Calculated properties

Q: What does r²SCAN give for In4Y5 (P6_3/mcm)?
A: The d ln μ/d ln V of the magnetic moment μ is 0.90 and the bulk modulus under hydrostatic loading is 57.6 GPa.

Q: What does r²SCAN give for Ga20Mo4Te (I4/m)?
A: The n(Mo 4d) per atom summed over filled states is 5.6, the band center ε_4d − EF of occupied Mo states is -2.76 eV, the n(Ga 4s) per atom summed over filled states is 1.1, the band center ε_4s − EF of occupied Ga states is -6.44 eV, the n(Ga 4p) per atom summed over filled states is 1.9 and the band center ε_4p − EF of occupied Ga states is -4.06 eV.

Task: estimate the HSE06 result for CrIn3Mg2S8 (R-3m).
Answer: computed minimum direct band gap 2.60 eV and computed E_gap with SO coupling 2.58 eV

Q: What does r²SCAN give for ZrRb2F6 (Fm-3m)?
A: The ΔHf is -3.6 eV/atom.

Q: What does r2SCAN+rVV10 give for Mg2RbCs2Br7 (I4/mmm)?
A: The mean atomic volume is 33 Å3/atom.

Q: What does OFR2 give for Sr2Ca6IrPd (Fm-3m)?
A: The density of electronic states g(E) within roughly 0.4 eV on either side of the Fermi level is 0.724 states/eV per atom.

Q: What does r²SCAN give for amorphous Al79Si21 oxynitride with 16% N (remark: a learned potential made the glass)?
A: The static k value is 9.149.

Task: estimate the r2SCAN + spin-orbit coupling result for InRbPo2 (I4/mcm).
Answer: spin-splitting energy ΔE (VB) 0.00 meV, VB spin-splitting coefficient α 0.00 eV Å, conduction-band spin splitting 0.00 meV and coefficient α of the linear-in-k spin splitting in the conduction band 0.00 eV Å

Q: What does r²SCAN give for spinel Ga2ZnO4 (Fd-3m) (at 300 K)?
A: The median phonon MFP for thermal transport is 180 nm, the median speed of heat-carrying phonons is 3.7 km s⁻¹ and the κ-weighted median phonon relaxation time is 44 ps.

Q: What does r²SCAN give for ScHfTaO6 (P42nm) (remark: signs depend on the cell's orientation)?
A: The r51 (electronic contribution) is -0.12 pm/V, the r13 (electronic contribution) is -0.13 pm/V and the r33 (electronic contribution) is 0.10 pm/V.

Task: estimate the r2SCAN+U+rVV10 result for Cs2MnSnCl6 (Fm-3m).
Answer: energy above the hull (EAH) 15 meV atom⁻¹, density ρ 3.63 g cm⁻³ and E_form (SOC) -1.801 eV/atom

Task: estimate the r2SCAN+rVV10 result for PtPdSr6 (Amm2).
Answer: ΔHf -0.4 eV/atom

Task: estimate the r²SCAN result for Os2O5 (C2/m).
Answer: wavenumber of the lowest-lying optical phonon at the Brillouin zone centre (negative if imaginary) 141.0 1/cm

Q: What does r²SCAN give for Lu2ReC2 (Pnma)?
A: The CIELAB lightness L* is 71, the a* (CIELAB colour) is 2, the b* value is -2 and the CIELAB chroma is 3.

Task: estimate the rSCAN result for ordered Ga0.75Al0.25As0.25Sb0.5P0.25 (Pm) (remark: doubtful: it includes the strain energy of another functional's geometry).
Answer: formation energy referenced to the Pmm2 phases of Ga3AlAsSb3 and Ga3AlAsP3 17.77 meV atom⁻¹

Task: estimate the r2SCAN+U result for YPuO4 (P4/mmm).
Answer: Pu–O nearest-neighbor distance 2.27 Å and Y–O nearest-neighbor distance 2.34 Å

Q: What does PET-MAD-S 1.6 (machine-learned potential) give for Y6Mg2N (Fm-3m)?
A: The K0 is 56 GPa.

Q: What does r2SCAN+rVV10 with HSE06 band edges give for the selenium vacancy in SnAg2Se3 (Imm2) (site 4d at 0 0.17 0.25, in the growth that favours it most) (remark: further charges may be stable)?
A: The formation energy with the Fermi level at midgap is 1.19 eV.

Task: estimate the r2SCAN+U result for NiTi3V2P6O24 (R3).
Answer: Vzz(Ni) 0.54 ×10²¹ V/m², η of the EFG at Ni 0.00, absolute value of eQV_zz/h at the nickel nucleus 2.12 MHz and highest ν_NQR(Ni) 1.06 MHz

Task: estimate the r²SCAN result for neutral antisite rhodium on the aluminum sublattice (site 2 of 8) in Al8Rh2Ir (P1) (33-atom cell).
Answer: mean outward NN displacement Δr around the defect -0.005 Å and largest host-atom relaxation distance 1.115 Å

Task: estimate the r²SCAN result for AgZn2BO4 (I-42m) (at 600 K).
Answer: median phonon MFP for thermal transport 15 nm, median speed of heat-carrying phonons 2.4 km s⁻¹ and κ-weighted median phonon relaxation time 6.1 ps

Q: What does GGA-PBEsol give for antiperovskite Ba3SnO (Pm-3m) (+3% biaxial strain in the (001) plane, other dimensions held)?
A: The strain energy is 16.10 meV atom⁻¹ and the average of the two in-plane principal stresses (tension taken as positive) is 2.551 GPa.

Q: What does r²SCAN give for ThCu2K2S4 (C2/m)?
A: The static dielectric constant ε0 is 11.

Q: What does r2SCAN with HSE06 band edges give for lithium on the calcium site in CaTa2O21P6 (C2/m) (in the growth that favours it most) (remark: further charges may be stable)?
A: The E_form at the VBM (q = 0) is 1.62 eV and the E_form at the VBM (q = -1) is 3.64 eV.

Task: estimate the r²SCAN result for Hf5Zr (P-62m).
Answer: average interband ε₂ between 800 and 2500 nm 32

Q: What does r2SCAN+rVV10 give for Pm-3m Ba3SnO(110) on R-3 ZnSnF6(01-12)?
A: The minimum interfacial distance is 2.35 Å and the interface dipole Δ is -3.97 eV.

Q: What does r2SCAN with HSE06 band edges give for an yttrium interstitial in alpha-TiY2O5 (remark: further charges may be stable)?
A: The unpaired electron count at charge +3 is 0.00 and the unpaired electron count at charge +2 is 1.

Task: estimate the r2SCAN+rVV10 result for phoenicochroite (CrPb2O5).
Answer: interfacial adhesion work W_adh with Au(111) at the r²SCAN+rVV10 level 0.51 J/m2, interface energy with Au(111) (r2SCAN+rVV10) 1.13 J/m2 and wetting ratio with the gold (111) surface calculated using r2SCAN with the rVV10 van der Waals correction 0.22

Q: What does r²SCAN give for Ti5CuZn4 (Pmma)?
A: The computed bandgap energy is 0.0 eV.

Q: What does r2SCAN+U give for Ba4Bi3CuO12 (I4/mmm)?
A: The Cu spin moment magnitude (with SOC) is 0.48 μ_B and the total spin magnetization with SOC is 0.40 μB per formula unit.

Task: estimate the r²SCAN result for ordered PtGeTe0.5S0.5 (P2_1) (at 10 GPa).
Answer: distance from tellurium to the furthest atom in its first coordination sphere 2.582 Å and volume strain εV -6.342 %

Task: estimate the r²SCAN result for SrFr2P2O7 (C2/c).
Answer: mean atomic volume 18 Å3/atom